{"formula": "Tl2Hg3Se4", "sg": "No. 15", "xc": "HSE06", "unit cell volume [Å³]": 1122, "number of atoms in the cell": 36}
{"formula": "Y3NbPd12", "sg": "P4/mmm", "xc": "r2SCAN", "cell volume V (Z = 1) [Å³]": 266.4}